DFT results

[PET-OMAD-S (machine-learned potential)] Zn₄AgLiAu₆ in I4/mmm (remark: doubtful: it relaxed to a cell whose proportions differ from the given one's by over 8%): cell volume = 371.8 Å³, number of formula units Z = 2
[PBE+D3(BJ)] GaAl₇Te₄Se₄ in R3m: cell volume (hexagonal axes, 48 atoms) = 1311 Å³
[DFT-LDA] cubic BaF2 in Fm-3m: cell volume = 220.9 Å³, number of atoms in the cell = 12
[r²SCAN+rVV10] BeZn₂O₃ in Cmc2₁: cell volume = 234.2 Å³, number of formula units Z = 4